Calculated properties

compound & space group & functional & volume of the unit cell (7 atoms) [Å³] & volume per atom [Å³] \\
\hline
Ni4PtGaP & P4/mmm, no. 123 & r2SCAN & 84.49 & 12.07 \\